Calculated properties

Task: estimate the HSEsol result for InGa3Al3As7 [#160].
Answer: calculated lowest direct bandgap 1.000 eV

Q: What does DFT-r2SCAN give for Mo3Al2Ge4 [#5]?
A: The n(Ge 4p) per atom summed over filled states is 2.7 and the E_F-referenced center of mass of the occupied Ge 4p partial DOS is -4.04 eV.

Q: What does r²SCAN+rVV10 give for PtInS4 [#147]?
A: The cell volume per atom is 23 Å3/atom.

Task: estimate the r²SCAN+U result for a (10-2)-oriented BaMnFeF7 surface [#14] (terminated by F over F, F and F).
Answer: scalar surface stress ½ Tr f (positive if tensile) 0.7 N/m

Task: estimate the DFT-r2SCAN result for the Mössbauer signal from 119Sn nuclei in Pd15AlSn4 [#123].
Answer: mean isomer shift δ with respect to CaSnO3 or SnO2 1.70 mm/s

Q: What does DFT-HSE06 give for a random substitutional alloy of Cu2HgSnTe2S2 [#121]?
A: The bandgap to the lowest conduction state at the zone-edge wave vector (0.5, 0.5, 0) is 0.80 eV.

Q: What does r²SCAN+rVV10 give for MnPS4 [#2]?
A: The mean Mn spin magnetic moment including the spin polarization it induces is 4 Bohr magnetons.

Q: What does DFT-r2SCAN give for TiTaAlC [#187]?
A: The bulk elastic modulus is 178 GPa.